With r²SCAN+rVV10 shifted to the HSE06 gap, we obtain for Cs3NaNp2Se6 in C2/m a calculated excess of the optical onset over the energy gap of 0.10 eV, a photon energy at which the direct absorption coefficient reaches 10 μm⁻¹ of 2.92 eV, an absorption coefficient at 589 nm from direct transitions of 0.00 per μm and an ideal solar conversion efficiency of a 0.5 micron thick PV cell without phonon-assisted absorption of 14.1 %.
Calculations on Rb2TlNbS4 in #82 with r²SCAN+rVV10 shifted to the HSE06 gap yield a calculated excess of the optical onset over the energy gap of 0.29 eV, a photon energy at which the direct absorption coefficient reaches 10 μm⁻¹ of 2.92 eV, an absorption coefficient at 589 nm from direct transitions of 0.00 per μm and an ideal solar conversion efficiency of a 0.5 micron thick PV cell without phonon-assisted absorption of 9.7 %.
With r²SCAN+U shifted to the HSE06 gap, we obtain for KHg2CoO4 in #23 a calculated excess of the optical onset over the energy gap of 0.26 eV, a photon energy at which the direct absorption coefficient reaches 10 μm⁻¹ of 3.17 eV, an absorption coefficient at 589 nm from direct transitions of 0.00 per μm and an ideal solar conversion efficiency of a 0.5 micron thick PV cell without phonon-assisted absorption of 10.9 %.
Calculations on Na2LaYTe4 in #10 with r²SCAN+rVV10 shifted to the HSE06 gap yield a calculated excess of the optical onset over the energy gap of 0.79 eV, a photon energy at which the direct absorption coefficient reaches 10 μm⁻¹ of 2.85 eV, an absorption coefficient at 589 nm from direct transitions of 0.016 per μm and an ideal solar conversion efficiency of a 0.5 micron thick PV cell without phonon-assisted absorption of 6.5 %.
Calculations on Gd2MgCrO6 in P-1 with r²SCAN+U shifted to the HSE06 gap yield a calculated excess of the optical onset over the energy gap of 0.08 eV, a photon energy at which the direct absorption coefficient reaches 10 μm⁻¹ of 3.51 eV, an absorption coefficient at 589 nm from direct transitions of 0.00 per μm and an ideal solar conversion efficiency of a 0.5 micron thick PV cell without phonon-assisted absorption of 8.7 %.
Calculations on Sr2PbSnSe4 in P2/m with r²SCAN+rVV10 shifted to the HSE06 gap yield a calculated excess of the optical onset over the energy gap of 0.46 eV, a photon energy at which the direct absorption coefficient reaches 10 μm⁻¹ of 2.96 eV, an absorption coefficient at 589 nm from direct transitions of 0.68 per μm and an ideal solar conversion efficiency of a 0.5 micron thick PV cell without phonon-assisted absorption of 17.3 %.
Calculations on ordered Rb1.5K0.5AgAs in #6 with r²SCAN+rVV10 shifted to the HSE06 gap yield a calculated excess of the optical onset over the energy gap of 0.33 eV, a photon energy at which the direct absorption coefficient reaches 10 μm⁻¹ of 2.41 eV, an absorption coefficient at 589 nm from direct transitions of 0.54 per μm and an ideal solar conversion efficiency of a 0.5 micron thick PV cell without phonon-assisted absorption of 18.7 %.
Calculations on Cs2AsTe3 in #14 with r²SCAN+rVV10 shifted to the HSE06 gap yield a calculated excess of the optical onset over the energy gap of 0.16 eV, a photon energy at which the direct absorption coefficient reaches 10 μm⁻¹ of 1.81 eV, an absorption coefficient at 589 nm from direct transitions of 21 per μm and an ideal solar conversion efficiency of a 0.5 micron thick PV cell without phonon-assisted absorption of 26.9 %.
Calculations on CaAcPS in R3m with r²SCAN+rVV10 shifted to the HSE06 gap yield a calculated excess of the optical onset over the energy gap of 0.31 eV, a photon energy at which the direct absorption coefficient reaches 10 μm⁻¹ of 2.15 eV, an absorption coefficient at 589 nm from direct transitions of 7.5 per μm and an ideal solar conversion efficiency of a 0.5 micron thick PV cell without phonon-assisted absorption of 20.1 %.
Calculations on PdSe2 in C2/c with r²SCAN shifted to the HSE06 gap yield a calculated excess of the optical onset over the energy gap of 0.05 eV, a photon energy at which the direct absorption coefficient reaches 10 μm⁻¹ of 1.16 eV, an absorption coefficient at 589 nm from direct transitions of 54 per μm and an ideal solar conversion efficiency of a 0.5 micron thick PV cell without phonon-assisted absorption of 22.2 %.
Calculations on K2AcSbTe4 in #10 with r²SCAN+rVV10 shifted to the HSE06 gap yield a calculated excess of the optical onset over the energy gap of 0.40 eV, a photon energy at which the direct absorption coefficient reaches 10 μm⁻¹ of 2.33 eV, an absorption coefficient at 589 nm from direct transitions of 1.6 per μm and an ideal solar conversion efficiency of a 0.5 micron thick PV cell without phonon-assisted absorption of 17.6 %.
With r²SCAN+U shifted to the HSE06 gap, we obtain for NaCeMoO4 in #74 a calculated excess of the optical onset over the energy gap of 0.12 eV, a photon energy at which the direct absorption coefficient reaches 10 μm⁻¹ of 2.44 eV, an absorption coefficient at 589 nm from direct transitions of 1.1 per μm and an ideal solar conversion efficiency of a 0.5 micron thick PV cell without phonon-assisted absorption of 18.7 %.
With r²SCAN shifted to the HSE06 gap, we obtain for CuV3(PO4)6 in #146 a calculated excess of the optical onset over the energy gap of 0.01 eV, a photon energy at which the direct absorption coefficient reaches 10 μm⁻¹ of 2.58 eV, an absorption coefficient at 589 nm from direct transitions of 0.00 per μm and an ideal solar conversion efficiency of a 0.5 micron thick PV cell without phonon-assisted absorption of 11.6 %.
Calculations on C17H16N4 in #7 with r²SCAN+rVV10 shifted to the HSE06 gap yield a calculated excess of the optical onset over the energy gap of 0.07 eV and a photon energy at which the direct absorption coefficient reaches 10 μm⁻¹ of 1.96 eV.
Calculations on Cd3In2S6 in #146 with r²SCAN+rVV10 shifted to the HSE06 gap yield a calculated excess of the optical onset over the energy gap of 0.06 eV, a photon energy at which the direct absorption coefficient reaches 10 μm⁻¹ of 3.80 eV, an absorption coefficient at 589 nm from direct transitions of 0.00 per μm and an ideal solar conversion efficiency of a 0.5 micron thick PV cell without phonon-assisted absorption of 15.3 %.
With r²SCAN+rVV10 shifted to the HSE06 gap, we obtain for BaSr2Al2As4 in #12 a calculated excess of the optical onset over the energy gap of 0.38 eV, a photon energy at which the direct absorption coefficient reaches 10 μm⁻¹ of 2.33 eV, an absorption coefficient at 589 nm from direct transitions of 8.3 per μm and an ideal solar conversion efficiency of a 0.5 micron thick PV cell without phonon-assisted absorption of 19.6 %.